Calculated properties

Q: What does r2SCAN give for Ba₈Pt₅ in Amm2?
A: The bulk resistivity times mean free path along the axis where the product is largest is 67.8 ×10⁻¹⁶ Ω m².

Q: What does r2SCAN give for La₃Au₈Ge₃ in C2/m?
A: The bulk resistivity times mean free path along the axis where the product is largest is 30.8 ×10⁻¹⁶ Ω m².

Q: What does r2SCAN give for FeRh₂Pt₅ in Fmmm?
A: The bulk resistivity times mean free path along the axis where the product is largest is 8.61 ×10⁻¹⁶ Ω m² and the spin polarization of the current is 9 %.

Q: What does r2SCAN give for WCo₂Rh in Cmcm?
A: The bulk resistivity times mean free path along the axis where the product is largest is 21.2 ×10⁻¹⁶ Ω m².

Q: What does r2SCAN give for ordered YNi₂Ge₀.₅Si₁.₅ in P-4m2?
A: The bulk resistivity times mean free path along the axis where the product is largest is 17.7 ×10⁻¹⁶ Ω m².

Q: What does r2SCAN give for Hf₃Au₂In₃ in P-62m?
A: The bulk resistivity times mean free path along the axis where the product is largest is 30.9 ×10⁻¹⁶ Ω m².

Q: What does r2SCAN give for Ba₄ZnAl₃ in Pmm2?
A: The bulk resistivity times mean free path along the axis where the product is largest is 72.4 ×10⁻¹⁶ Ω m² and the spin polarization of the current is -26 %.

Q: What does r²SCAN+rVV10 give for Sr₂Rh₃CuBi₄ in P-4m2?
A: The bulk resistivity times mean free path along the axis where the product is largest is 29.2 ×10⁻¹⁶ Ω m².

Task: estimate the r2SCAN result for CaRuRhAs₂ in I-4m2.
Answer: bulk resistivity times mean free path along the axis where the product is largest 18.3 ×10⁻¹⁶ Ω m²

Q: What does r2SCAN give for Fe₄Ni₁₅Cu in P4/mmm?
A: The bulk resistivity times mean free path along the axis where the product is largest is 11.5 ×10⁻¹⁶ Ω m² and the spin polarization of the current is 74 %.

Q: What does r2SCAN give for Mg₃Ag₁₂In in P4/mmm?
A: The bulk resistivity times mean free path along the axis where the product is largest is 11.9 ×10⁻¹⁶ Ω m².

Q: What does r2SCAN give for Zr6PdSn2 in P-62m?
A: The bulk resistivity times mean free path along the axis where the product is largest is 39.4 ×10⁻¹⁶ Ω m².

Q: What does r2SCAN give for La₈Ir₅Ag in I-4?
A: The bulk resistivity times mean free path along the axis where the product is largest is 85.6 ×10⁻¹⁶ Ω m².

Task: estimate the r2SCAN result for TiTaNbRh in P4mm.
Answer: bulk resistivity times mean free path along the axis where the product is largest 18.3 ×10⁻¹⁶ Ω m²

Task: estimate the r2SCAN result for HfNb₆Mo₂ in C2/m.
Answer: bulk resistivity times mean free path along the axis where the product is largest 11.2 ×10⁻¹⁶ Ω m²

Task: estimate the r2SCAN result for RbK3(O2)3 in R-3c.
Answer: bulk resistivity times mean free path along the axis where the product is largest 179 ×10⁻¹⁶ Ω m² and spin polarization of the current -100 %

Task: estimate the r2SCAN result for TiIrAl in P-62m.
Answer: bulk resistivity times mean free path along the axis where the product is largest 104 ×10⁻¹⁶ Ω m²

Task: estimate the r2SCAN result for MgPd₃In₂ in P-3m1.
Answer: bulk resistivity times mean free path along the axis where the product is largest 9.52 ×10⁻¹⁶ Ω m²

Task: estimate the r2SCAN result for HfNiRhZn in I-4m2.
Answer: bulk resistivity times mean free path along the axis where the product is largest 42.4 ×10⁻¹⁶ Ω m²

Task: estimate the r2SCAN result for LaCoRhAs2 in P4/nmm.
Answer: bulk resistivity times mean free path along the axis where the product is largest 37.6 ×10⁻¹⁶ Ω m²

Task: estimate the r2SCAN result for LaMgZn10 in Pmmm.
Answer: bulk resistivity times mean free path along the axis where the product is largest 25.8 ×10⁻¹⁶ Ω m²

Q: What does r2SCAN give for CaMgAu in P-62m?
A: The bulk resistivity times mean free path along the axis where the product is largest is 18.2 ×10⁻¹⁶ Ω m².

Task: estimate the r2SCAN result for CoNiP₆ in C2/m.
Answer: bulk resistivity times mean free path along the axis where the product is largest 30.6 ×10⁻¹⁶ Ω m²

Task: estimate the r2SCAN result for BaAuZnGa2 in I-4m2.
Answer: bulk resistivity times mean free path along the axis where the product is largest 18.4 ×10⁻¹⁶ Ω m²